Computed values

We ran r²SCAN on NbW6Mo5 in Immm and found that its single-crystal elastic constant C11 is 464 GPa, its single-crystal elastic constant C12 is 178 GPa, its single-crystal elastic constant C13 is 222 GPa, its single-crystal elastic constant C22 is 513 GPa, its single-crystal elastic constant C23 is 175 GPa and its single-crystal elastic constant C33 is 466 GPa.

We ran r2SCAN+U on cobalt pyrovanadate in #14 and found that its single-crystal elastic constant C11 is 171 GPa, its single-crystal elastic constant C12 is 71.7 GPa, its single-crystal elastic constant C13 is 76.1 GPa, its single-crystal elastic constant C22 is 182 GPa, its single-crystal elastic constant C23 is 84.6 GPa and its single-crystal elastic constant C33 is 179 GPa.

When Ca5Mo2N7 in #2 is calculated with r²SCAN, the single-crystal elastic constant C44 is 41.5 GPa, the single-crystal elastic constant C55 is 32.2 GPa, the single-crystal elastic constant C66 is 43.8 GPa, the single-crystal elastic constant C14 is 9.2 GPa, the single-crystal elastic constant C15 is 9.9 GPa and the single-crystal elastic constant C16 is -9.7 GPa.

We ran r²SCAN on Ti3ON in R3c and found that its single-crystal elastic constant C11 is 417 GPa, its single-crystal elastic constant C12 is 121 GPa, its single-crystal elastic constant C13 is 148 GPa, its single-crystal elastic constant C33 is 391 GPa, its single-crystal elastic constant C44 is 109 GPa and its single-crystal elastic constant C14 is -8.2 GPa.

We ran r2SCAN+U and HSE06 on Sr4LaMn5O13 in Pm and found that its single-crystal elastic constant C11 is 212 GPa, its single-crystal elastic constant C12 is 88.9 GPa, its single-crystal elastic constant C13 is 73.8 GPa, its single-crystal elastic constant C22 is 283 GPa, its single-crystal elastic constant C23 is 93.9 GPa and its single-crystal elastic constant C33 is 219 GPa.

When NiV5(PO4)6 in #1 is calculated with r2SCAN+U, the single-crystal elastic constant C24 is -12.7 GPa, the single-crystal elastic constant C25 is 4.6 GPa, the single-crystal elastic constant C26 is -33.1 GPa, the single-crystal elastic constant C34 is -12.3 GPa, the single-crystal elastic constant C35 is -19.5 GPa and the single-crystal elastic constant C36 is -3.6 GPa.

We ran r2SCAN+rVV10 on PdTe5 in #10 and found that its single-crystal elastic constant C44 is 19.4 GPa, its single-crystal elastic constant C55 is 32.0 GPa, its single-crystal elastic constant C66 is 27.2 GPa, its single-crystal elastic constant C15 is -9.4 GPa, its single-crystal elastic constant C25 is -26.7 GPa and its single-crystal elastic constant C35 is -4.1 GPa.

We ran r²SCAN on Ca(HSeO3)2·H2O in P-1 and found that its single-crystal elastic constant C24 is 2.8 GPa, its single-crystal elastic constant C25 is -5.1 GPa, its single-crystal elastic constant C26 is -1.2 GPa, its single-crystal elastic constant C34 is 5.5 GPa, its single-crystal elastic constant C35 is 0.2 GPa and its single-crystal elastic constant C36 is -1.1 GPa.